Calculations on melt-quenched amorphous SiC$_{0.406}$N$_{0.156}$ (mass density 2.417 g cm⁻³) with r2SCAN+rVV10 (remark: a learned potential made the glass; this method failed its lab check; its conductivities tend to be low) yield an AF thermal conductivity at 300 K of 0.800 W m-1 K-1 and a heat diffusivity at 300 K of 0.446 mm²/s.